First-principles data

orthorhombic Ag2CuF4 [Cmce] was studied in DFT (PBEsol), where its cell volume equals 422.6 Å³, its number of formula units Z equals 4 and its volume per atom equals 15.09 Å³. Within r2SCAN meta-GGA, B2 NiGa [Pm-3m] is found to have a unit cell volume of 23.86 Å³ and a number of formula units Z of 1. hexagonal GdFe6Sn6 [P6/mmm] was studied in r2SCAN meta-GGA, where its unit cell volume (Z = 1) equals 230.4 Å³. Within r2SCAN+D3(BJ), triclinic C20F18N4 [P-1] is found to have a cell volume V of 486.3 Å³ and a number of atoms in the cell of 42. cubic TlPaO3 [Fd-3m] was studied in r2SCAN meta-GGA, where its conventional cell volume (Z = 16) equals 1523 Å³. corundum-type Mg4Ta2O9 [P-3c1] was studied in r2SCAN meta-GGA, where its unit-cell volume (Z = 2) equals 322.8 Å³ and its volume per atom equals 10.76 Å³. Within r2SCAN+SOC, Y2GeSb [Cmcm] is found to have a volume of the unit cell (Z = 4) of 422.8 Å³. tetragonal PbTiO2Te [P4/mmm] was studied in DFT (PBE), where its volume of the conventional unit cell equals 94.86 Å³ and its number of atoms in the cell equals 5. Within r2SCAN meta-GGA, FeNi5 [Cmmm] is found to have a unit cell volume (Z = 2) of 128.8 Å³. Within r2SCAN+U+rVV10, orthorhombic InVI3 [Pnma] is found to have a unit cell volume (Z = 4) of 675.6 Å³. Within r2SCAN+rVV10, Rb3NbTe3Se [R3m] is found to have a unit cell volume (hexagonal axes) of 966.7 Å³ and a number of atoms in the cell of 24. Within MACE-MPA-0 (machine-learned potential), triclinic Be2Sn2P2BiSb [P1] is found to have a conventional cell volume (8 atoms) of 194.1 Å³.